Computed values

Within DFT (r2SCAN), K3GeClF6 (P6_3mc, #186) is found to have a cell volume of 383.9 Å³ and a number of atoms in the cell of 22. Within r2SCAN+rVV10, RbVF6 (F-43m, #216) is found to have a volume of the unit cell (Z = 4) of 582.7 Å³.